When ZnFeRuO4 [Imma] is calculated with r²SCAN+U, the unit-cell volume (28 atoms) is 304.4 Å³ and the volume per atom is 10.87 Å³. We ran DFT (PBEsol) on orthorhombic O4PtSn [Cmmm] and found that its unit cell volume (12 atoms) is 138.0 Å³. We ran SevenNet-l3i5 (machine-learned potential) on layered LiO2Rh and found that its volume of the unit cell (hexagonal axes, Z = 3) is 118.3 Å³ and its volume per atom is 9.858 Å³. We ran DFT (r2SCAN) on tetragonal B2Ni4U [P42/mnm] and found that its cell volume V (14 atoms) is 152.0 Å³. We ran DFT (r2SCAN) on KNaMg2Bi2 [P4mm] and found that its cell volume is 188.5 Å³ and its number of formula units Z is 1. When orthorhombic HRbS [Cmcm] is calculated with hybrid DFT (HSE06), the unit cell volume is 321.3 Å³ and the number of atoms in the cell is 12. When GaAlS3 [P3c1] is calculated with r²SCAN+rVV10, the conventional cell volume (Z = 14) is 1415 Å³. When monoclinic Fe3PS6 [Cm] is calculated with r²SCAN+rVV10, the unit-cell volume (20 atoms) is 420.0 Å³. When Ag2MnGeTe4 [I-42m] is calculated with r²SCAN+rVV10, the unit cell volume is 492.3 Å³ and the number of formula units Z is 2. When tetragonal O4TaY [P-4m2] is calculated with DFT-LDA, the cell volume (6 atoms) is 65.60 Å³. When monoclinic HfO4Ti [C2/m] is calculated with PET-MAD-S 1.6 (machine-learned potential), the cell volume (24 atoms) is 316.9 Å³ and the volume per atom is 13.20 Å³. When KSbS2 [C2/c] is calculated with PET-MAD-S 1.6 (machine-learned potential), the volume of the unit cell (Z = 4) is 477.6 Å³. We ran MACE-MPA-0+D3(BJ) (machine-learned potential) on cubic EuHfO6SrZr [F-43m] and found that its cell volume (40 atoms) is 569.1 Å³. When orthorhombic MoN2Ta [Imm2] is calculated with MACE-MPA-0 (machine-learned potential), the cell volume (Z = 2) is 83.86 Å³. When orthorhombic Au5In [Cmmm] is calculated with DFT (r2SCAN), the volume of the conventional unit cell is 217.1 Å³ and the number of atoms in the cell is 12. We ran DFT (r2SCAN) on orthorhombic Co2GeLaN [Cmcm] and found that its unit-cell volume is 295.2 Å³ and its number of atoms in the cell is 20. When rhombohedral Al3Ga4N7 [R3m] is calculated with HISS, the cell volume V (hexagonal axes) is 364.5 Å³ and the number of atoms in the cell is 42. When tetragonal AlNaPo2 [I-42d] is calculated with DFT (r2SCAN), the unit cell volume (Z = 4) is 591.4 Å³. We ran r²SCAN+SOC on monoclinic AsGaIn3N2Sb [Cm] and found that its cell volume V (Z = 2) is 336.4 Å³ and its volume per atom is 21.03 Å³. We ran optB86b-vdW on vacancy-ordered double perovskite Br6Cs2Sn and found that its conventional cell volume is 1259 Å³ and its number of formula units Z is 4. We ran r²SCAN+SOC on cubic AgGaPdZn [F-43m] and found that its unit-cell volume is 239.4 Å³ and its number of formula units Z is 4. We ran PET-OMat-S (machine-learned potential) on rhombohedral Cl2IRb [R-3m] and found that its cell volume V (hexagonal axes) is 436.9 Å³, its number of formula units Z is 3 and its volume per atom is 36.41 Å³. We ran DFT (r2SCAN) on Bi2O2S [Pnnm] and found that its conventional cell volume (Z = 2) is 180.6 Å³ and its volume per atom is 18.06 Å³. When hexagonal Ge3Ir2Ti3 [P-62m] is calculated with PET-OMAD-S (machine-learned potential), the conventional cell volume (Z = 1) is 123.3 Å³.